* CoTiO$_{3}$ (R$\bar{3}$): revPBE (remark: the highest of several in any direction) zone-centre longitudinal optic mode frequency 663 cm^-1